Calculated properties

[PBEsol] Nb2WMo2 [C2/m]: unit cell volume = 161.7 Å³, number of formula units Z = 2
[PET-MAD-S 1.6 (machine-learned potential)] rhombohedral AuSn4Sb [R-3m, No. 166]: unit cell volume (hexagonal axes) = 505.2 Å³, number of atoms in the cell = 18